DFT results

Compound, Symmetry, Case, Method, Result
TlMgRbF4, I4mm, "+2.4% (001) biaxial strain, out-of-plane dimension fixed", DFT-LDA, E_strained − E_unstrained 6.248 meV/atom; mean biaxial stress (tension positive) 3.097 GPa
Al2Co3, R-3m, "uniaxial ε_[0001] = +1.6%, ε⊥ = 0", EAM (force field), E_strained − E_unstrained 1.830 meV/atom; axial stress under uniaxial loading (tensile positive) 2.597 GPa
Cu4CdCaO6, Pmm2, "(001) biaxial strain, ε = +0.5%", PET-MAD-S 1.6 (machine-learned potential), E_strained − E_unstrained 0.372 meV/atom; mean biaxial stress (tension positive) 0.995 GPa
CuSnBaSe3, P21/m, "(010) biaxial strain, ε = +2%", MACE-MPA-0 (machine-learned potential), E_strained − E_unstrained 3.500 meV/atom; mean biaxial stress (tension positive) 0.923 GPa
tetragonal strontium dicarbide, -, "(110) biaxial strain, ε = -1.2%", r²SCAN, E_strained − E_unstrained 2.870 meV/atom; mean biaxial stress (tension positive) -1.989 GPa
β-hafnium molybdate, -, "(001) biaxial strain, ε = +1%", r2SCAN+rVV10, E_strained − E_unstrained 1.678 meV/atom; mean biaxial stress (tension positive) 2.080 GPa
Zr8Cu2FeNi, P422, +1.8% shear strain between [001] and [110], EAM (force field), E_strained − E_unstrained 0.941 meV/atom; shear stress τ 0.925 GPa
ZnCd3S3Te, P3m1, -1% [11-20] uniaxial strain, r²SCAN, E_strained − E_unstrained 0.431 meV/atom; axial stress under uniaxial loading (tensile positive) -0.465 GPa